Calculated properties

At the r²SCAN level, AsGaIn<sub>4</sub>Sb<sub>4</sub> [I-4m2] shows a unit-cell volume of 651.2 Å³ and a number of formula units Z of 2. According to WC, MgZr3N4 [I4/mmm] has a unit-cell volume of 185.6 Å³, a number of atoms in the cell of 16 and a volume per atom of 11.60 Å³. At the MACE-MPA-0 (machine-learned potential) level, the lanthanum zinc silicide LaZnSi [I-4m2] shows a unit-cell volume (Z = 4) of 269.1 Å³. At the PBEsol level, CaHfSb [P4/nmm] shows a unit-cell volume of 152.3 Å³, a number of formula units Z of 2 and a volume per atom of 25.39 Å³.